Q: What does DFT (PBEsol) give for ordered K<sub>1.5</sub>Na<sub>0.5</sub>Se (P-4m2, no. 115)?
A: The frequency of the lowest Γ-point optical mode (negative values denote imaginary frequencies) is 58.40 cm^-1, the average high-frequency dielectric constant is 3.529, the direction-averaged n(0) is 1.879 and the n<sub>e</sub> − n<sub>o</sub> is -0.001.

Q: What does r2SCAN+rVV10 give for P213 CoSi(100) on Fm-3m Ir2P(100)?
A: The work of separation is 4.72 J/m², the smallest cross-interface atomic separation is 2.26 Å and the contact potential V<sub>c</sub> is -0.51 eV.

Task: estimate the r2SCAN+rVV10 result for La<sub>6</sub>CoCl<sub>10</sub> (P-1, no. 2).
Answer: d<sub>NN</sub>(La–Co) 2.53 Å and d<sub>NN</sub>(La–Cl) 2.85 Å

Q: What does r2SCAN+rVV10 give for the (110) face of PaC<sub>2</sub> (I4/mmm, no. 139)?
A: The workfunction is 2.35 eV.

Task: estimate the DFT (r2SCAN) result for La<sub>3</sub>Mn<sub>4</sub>Sn<sub>4</sub> (Immm, no. 71).
Answer: C44 35.0 GPa, C55 48.2 GPa and C66 60.9 GPa

Task: estimate the DFT (r2SCAN) result for La<sub>4</sub>RhPd<sub>3</sub> (Pmm2, no. 25).
Answer: electric field gradient V<sub>zz</sub> at Rh -5.98 ×10²¹ V/m² and rhodium electric field gradient (EFG) asymmetry parameter 0.78

Q: What does r2SCAN+D4 give for PtRhTe<sub>3</sub> (R-3m, no. 166)?
A: The modulus of rigidity is 23 GPa and the Young's modulus is 61 GPa.

Task: estimate the r2SCAN+U result for NiV2O5 (Cc).
Answer: D<sub>calc</sub> 4.95 g/cm³ and decomposition energy (negative if stable) 32 meV per atom

Task: estimate the r2SCAN+D3(BJ)-ATM+SOC result for W<sub>4</sub>Ti<sub>3</sub> (R3m, no. 160).
Answer: mean density of states in a window of roughly ±0.2 eV centred on E<sub>F</sub> 0.932 states/eV per atom

Task: estimate the DFT (r2SCAN) result for 6H-ZnS (P63mc).
Answer: optical dielectric constant 5.42, ionic dielectric constant ε<sub>ion</sub> 3.07, index of refraction (n) 2.33, Δn 0.008, electronic zero-frequency reflectivity R(0) 0.159 and high-frequency polarizability α<sub>∞</sub> 5.57 Å³ per formula unit
Measurements on ZnS (sphalerite, F-43m) find an electronic permittivity of 5.2 and a refractive index of 2.368 (visible). Measurements on ZnS (wurtzite, P63mc) find a size of the birefringence of 0.02.

Q: What does r2SCAN+rVV10 with HSE06 band edges give for Pmc21 AlGaN2(100) [wurtzite (11-20)] on Fd-3m MgAl2O4(111)?
A: The barrier height for holes going from AlGaN<sub>2</sub> to MgAl<sub>2</sub>O<sub>4</sub> is 0.68 eV and the barrier height for electrons going from MgAl<sub>2</sub>O<sub>4</sub> to AlGaN<sub>2</sub> is -2.20 eV.

Task: estimate the DFT (r2SCAN) result for Mg2PdSn (P63/mmc).
Answer: bulk resistivity times mean free path along the axis where the product is largest 55.6 ×10⁻¹⁶ Ω m²

Task: estimate the DFT (r2SCAN) result for Eu<sub>2</sub>O<sub>2</sub>Cl (P-3m1, no. 164).
Answer: magnetic moment at the Eu site 6.30 μ_B and magnetic moment at the O site -0.07 μ_B

Q: What does DFT (PBEsol) give for Li<sub>2</sub>Y<sub>6</sub>N<sub>7</sub> (R-3m, no. 166)?
A: The cell volume per atom is 13.3 Å3/atom.

Q: What does r2SCAN+rVV10 with HSE06 band edges give for a Se-on-Sn antisite (Se<sub>Sn</sub>) in Sn<sub>3</sub>TeSe<sub>8</sub> (R-3m, no. 166) (in the growth limit that most favours this defect) (remark: further charges may be stable)?
A: The defect formation energy at the valence band maximum (q = 0) is 0.53 eV.

Task: estimate the DFT (LDA) result for ordered InTe<sub>0.25</sub>Se<sub>0.5</sub>S<sub>0.25</sub> (Cm, no. 8) (-1.5% (100) biaxial strain).
Answer: cell volume per atom 28.4 Å3/atom

Q: What does hybrid DFT (HSE06) give for ordered Hf<sub>0.5</sub>Zr<sub>0.5</sub>Si<sub>2</sub>C<sub>3</sub> (Cm, no. 8)?
A: The mean nearest-neighbour (NN) distance of zirconium for a coordination number of 4 is 2.176 Å and the mean nearest-neighbour (NN) distance of hafnium for a coordination number of 4 is 2.158 Å.

Q: What does r2SCAN+D3(BJ)-ATM give for wurtzite GaP (P6<sub>3</sub>mc, no. 186) (under biaxial strain of +1.5% in the (10-10) plane, other dimensions fixed)?
A: The strain-induced change in total energy is 6.126 meV per atom and the average of the two in-plane principal stresses (tension taken as positive) is 3.157 GPa.

Q: What does DFT (r2SCAN) give for CaYRu<sub>2</sub>Si<sub>4</sub> (Pm, no. 6)?
A: The σ<sub>abs</sub>/V for a small spherical nanoparticle in water at λ = 400–700 nm is 14 μm²/μm³ and the σ<sub>abs</sub>/V for a small spherical nanoparticle in water at λ = 700–1350 nm is 7.7 μm²/μm³.

Task: estimate the r2SCAN+rVV10 result for Sr<sub>4</sub>BiAsO (I4mm, no. 107).
Answer: mean on-site force constant Φ<sub>ii</sub> of Sr 78 N/m, mean on-site force constant Φ<sub>ii</sub> of Bi 67 N/m, mean on-site force constant Φ<sub>ii</sub> of As 63 N/m and mean on-site force constant Φ<sub>ii</sub> of O 105 N/m

Q: What does r2SCAN+rVV10 give for InTe<sub>2</sub> (C2/m, no. 12)?
A: The B/G ratio is 2.23, the P-wave velocity V<sub>P</sub> is 2.63 km s⁻¹, the v<sub>t</sub> is 1.40 km s⁻¹, the mean sound velocity v<sub>m</sub> is 1.56 km s⁻¹, the θ<sub>D</sub> is 145 K and the minimal lattice thermal conductivity (k<sub>min</sub>) is 0.30 W/mK.

Task: estimate the PBEsol+D3(BJ) result for Al4N3P (Pmm2).
Answer: mean density of states in a window of roughly ±0.2 eV centred on E<sub>F</sub> 0.100 states/eV per atom

Task: estimate the DFT (r2SCAN) result for RuRh<sub>5</sub>Pt<sub>2</sub> (I4/mmm, no. 139).
Answer: imaginary part of the dielectric constant due to interband transitions at 0.5 eV 269, imaginary part of the dielectric constant due to interband transitions at 0.75 eV 130, imaginary part of the dielectric constant due to interband transitions at 1 eV 79, imaginary part of the dielectric constant due to interband transitions at 1.25 eV 55, imaginary part of the dielectric constant due to interband transitions at 1.5 eV 45 and imaginary part of the dielectric constant due to interband transitions at 2 eV 31

Q: What does DFT (r2SCAN) give for Ba<sub>3</sub>Pt<sub>2</sub>O<sub>9</sub> (R-3c, no. 167) (for T = 600 K)?
A: The wavenumber below which vibrational modes carry 50% of the heat current is 48 cm^-1 and the wavenumber below which vibrational modes carry 90% of the heat current is 103 cm^-1.

Q: What does hybrid DFT (HSE06) give for BaSrSiS<sub>4</sub> (P2<sub>1</sub>/m, no. 11)?
A: The optical dielectric constant is 4.36, the index of refraction (n) is 2.09, the Δn is 0.030, the electronic zero-frequency reflectivity R(0) is 0.124 and the high-frequency polarizability α<sub>∞</sub> is 22.5 Å³ per formula unit.

Q: What does r2SCAN+rVV10 give for amorphous Ga51Ge29W20 oxide (remark: a learned potential made the glass; the cells have voids)?
A: The electronic dielectric constant ε<sub>el</sub> is 3.18 and the static relative permittivity is 9.85.

Q: What does DFT (r2SCAN) give for BaIrO<sub>3</sub> (Pnma, no. 62)?
A: The D<sub>calc</sub> is 8.45 g/cm³, the decomposition energy (negative if stable) is -4 meV per atom, the cohesive energy is 5.36 eV/atom and the DOS(E<sub>F</sub>) is 0.55 per eV per atom.
In experiments on BaIrO3 (9R, C2/m), the density is 8.84 g/cm³ (crystallographic density).

Q: What does r2SCAN+rVV10 give for PH4I (P4/nmm)?
A: The splitting of the top two valence bands is 0.00 eV.

Q: What does DFT (r2SCAN) give for a neutral Se vacancy in ZnCr2Se4 (Fd-3m) (Se-rich)?
A: The formation energy without structural relaxation is 3.46 eV and the ΔM<sub>net</sub> is 2 μ_B.

Task: estimate the DFT (r2SCAN) result for Ca20Ge9Si3O44 (P1).
Answer: number of electrons in occupied 4s states per Ge atom 0.5, mean energy of the filled germanium 4s states measured from the valence band edge -6.30 eV, number of electrons in occupied 4p states per Ge atom 1.0, mean energy of the filled germanium 4p states measured from the valence band edge -3.41 eV, number of electrons in occupied 3p states per Si atom 0.9 and mean energy of the filled silicon 3p states measured from the valence band edge -3.81 eV

Task: estimate the r2SCAN+U result for SrCoWO<sub>6</sub> (C2, no. 5).
Answer: average spin moment per Co atom including induced moments 1 μ_B

Q: What does r2SCAN+U give for CeCr<sub>3</sub>(BO<sub>3</sub>)<sub>4</sub> (R32, no. 155)?
A: The magnetic moment at the Ce site is 0.96 μ_B and the magnetic moment at the Cr site is 2.43 μ_B.